Computed values

At the r2SCAN meta-GGA level, Al$_3$AsIn$_2$P$_4$ (R3m, No. 160) shows a cell volume V (hexagonal axes, 30 atoms) of 690.1 Å³ and a volume per atom of 23.00 Å³. According to MACE-MPA-0 (machine-learned potential), Ca$_2$FeNbO$_6$ (P4/mmm, No. 123) has a cell volume V (Z = 1) of 126.6 Å³. At the PET-OMAD-S (machine-learned potential) level, Hf$_2$N$_2$O (I4/mmm, No. 139) shows a unit cell volume (Z = 2) of 170.1 Å³. At the GFN1-xTB (tight binding) level, B$_2$NP (Ima2, No. 46) shows a cell volume of 286.3 Å³ and a number of formula units Z of 8. According to MS2, ClCs$_3$O$_4$S (P-43m, No. 215) has a conventional cell volume of 255.4 Å³ and a number of atoms in the cell of 9. According to DFT (PBE), AgFeS$_2$ (I-42d, No. 122) has a conventional cell volume (16 atoms) of 330.6 Å³. According to r2SCAN meta-GGA, InPS$_2$Se$_2$ (C2, No. 5) has a unit cell volume (12 atoms) of 323.9 Å³ and a volume per atom of 26.99 Å³. At the r2SCAN meta-GGA level, GeO$_4$V$_2$ (Fd-3m, No. 227) shows a unit-cell volume (Z = 8) of 592.5 Å³.